Computed values

* Gd12Nb3SbO28 [C2/m]: DFT-r2SCAN conventional cell volume 1203 Å³, number of formula units Z 2, volume per atom 13.67 Å³
* CuAl2 (copper dialuminide) [I4/mmm]: PET-OMat-S (machine-learned potential) volume of the conventional unit cell 87.01 Å³, number of formula units Z 2, volume per atom 14.50 Å³
* InAl2P3 [Cc]: MACE-MPA-0+D3(BJ) (machine-learned potential) volume of the unit cell (Z = 4) 527.1 Å³
* PdAgAu [I4_1/amd]: DFT-r2SCAN volume of the conventional unit cell 396.0 Å³, number of atoms in the cell 24
* Ge3TiO8 [Cmmm]: AM05+U (remark: doubtful: it relaxed to a cell whose proportions differ from the given one's by over 8%) cell volume (24 atoms) 229.9 Å³, volume per atom 9.578 Å³
* Ti2AsTe2 [R-3m]: r2SCAN+rVV10 volume of the unit cell (hexagonal axes, Z = 3) 345.5 Å³
* Pb3HgTe4 [P4/mmm]: BLYP volume of the conventional unit cell 297.9 Å³, number of formula units Z 1, volume per atom 37.24 Å³
* KLiSe [P4/nmm]: DFT (LDA) conventional cell volume (6 atoms) 134.7 Å³, volume per atom 22.45 Å³
* Lu2(CN2)3 (lutetium carbodiimide) [R32]: DFT-HSE06 cell volume V (hexagonal axes) 507.5 Å³, number of formula units Z 3
* TlCuF3 [I4/mcm]: DFT-r2SCAN unit cell volume 287.8 Å³, number of formula units Z 4
* RbAuC2 [P4_2/mmc]: MS1 unit-cell volume 223.9 Å³, number of atoms in the cell 8, volume per atom 27.99 Å³
* B3PAsSb [Cm]: DFT-PBEsol unit cell volume 170.0 Å³, number of formula units Z 2
* Pb2La4ICl2 [P-3m1]: rev-vdW-DF2 conventional cell volume 302.7 Å³, number of atoms in the cell 9
* Na4NpO5 [I4/m]: r2SCAN+rVV10 unit cell volume (20 atoms) 252.0 Å³, volume per atom 12.60 Å³
* Ta2CSi [R-3m]: PET-OMat-S (machine-learned potential) unit cell volume (hexagonal axes, Z = 3) 168.9 Å³, volume per atom 14.07 Å³
* Nb2PdSn [P4/mmm]: DFT-r2SCAN unit cell volume (4 atoms) 70.84 Å³
* K3SbS2F4 [P1]: DFT-r2SCAN cell volume V (20 atoms) 442.0 Å³
* Na2PdC2 [P-3m1]: DFT-r2SCAN cell volume V (Z = 1) 89.55 Å³, volume per atom 17.91 Å³
* Mg2Pb [Fm-3m]: MS2 unit cell volume (Z = 4) 319.6 Å³
* CeRhCd [Cmcm]: DFT-r2SCAN conventional cell volume 265.0 Å³, number of formula units Z 4
* Fe2CoPt [Pmmm]: EAM (force field) unit cell volume (4 atoms) 47.75 Å³
* In4N3As [Pmm2]: PET-OMat-S (machine-learned potential) unit cell volume (Z = 1) 150.1 Å³
* MoZrTa2Si2 [Fmm2]: DFT (LDA) volume of the conventional unit cell (Z = 4) 378.2 Å³
* NdAu2Sn2 [I4/mmm]: MACE-MPA-0 (machine-learned potential) unit cell volume 246.5 Å³, number of atoms in the cell 10
* Zn3S2Se [P3m1]: DFT-PBE cell volume (6 atoms) 127.8 Å³
* InAl3P4 [Amm2]: OFR2 unit-cell volume 344.7 Å³, number of formula units Z 2
* Hf3Zr3SiC2N3 [Cm]: PET-OMat-S (machine-learned potential) volume of the unit cell 322.7 Å³, number of atoms in the cell 24, volume per atom 13.45 Å³
* In5GaN2P2As2 [P1]: PET-MAD-S 1.6 (machine-learned potential) unit cell volume 259.7 Å³, number of formula units Z 1
* HfZr2Ni3 [P4/mmm]: DFT-PBEsol volume of the unit cell (Z = 1) 94.52 Å³
* CsRbCl2 [P4/mmm]: DFT-PBEsol volume of the unit cell 153.4 Å³, number of formula units Z 1
* Cd5ZnTe4Se2 [Cm]: DFT-r2SCAN volume of the unit cell (Z = 2) 765.2 Å³
* SrU2O6 [P3_112]: DFT-r2SCAN cell volume V (Z = 3) 364.0 Å³